* monoclinic Cd2Zn3HgS3Se3 (Cm, #8): r2SCAN average volume per atom 24.1 Å³ per atom
* monoclinic Cs2Ag2Ni(SCN)6·2H2O (P2_1/c, #14): HSE06 theoretical min. direct gap 4.42 eV
* Heusler TaCo2Al, Sn on the Ta site (SnTa), 1 in 8: PBEsol substitutional energy 0.96 eV
* AlCrV2O6 (R3): r²SCAN+U n(O 2p) per atom summed over filled states 5.1, occupied O 2p band center relative to the valence band maximum -4.67 eV